## ordered AgAlSe₁.₅S₀.₅ (space group C2)
rMS-RPBEl results
formation energy referenced to the I4̄2d phases of AgAlSe₂ and AgAlS₂: 3.602 meV per atom